Calculated properties

compound & symmetry & case & theory & theoretical band gap [eV] & experiment \\
\hline
AgCu2 & P63/mmc & - & optB88-vdW & 0.00 & - \\
Ba4 Bi3 Cu1 O12 & Im$\bar{3}$m & - & hybrid DFT (HSE06) & 0.00 & - \\
orthorhombic GeSe & - & - & hybrid DFT (HSE06) & 1.41 & band gap 1.1 eV (orthorhombic distorted rocksalt) \\
Bi4 In5 Sn2 & P2/m & (100) slab, 8.3 Å slab & hybrid DFT (HSE06) & 0.00 & - \\